{"formula": "TiVB4", "sg": "#71", "xc": "r²SCAN", "formation energy from the elements [eV per atom]": -0.94}
{"formula": "columbite-type SnO2", "xc": "MACE-MPA-0 (machine-learned potential)", "formation energy from the elements [eV per atom]": -1.81, "observed": "SnO2 (rutile, P42/mnm): formation enthalpy -138.8 kcal/mol"}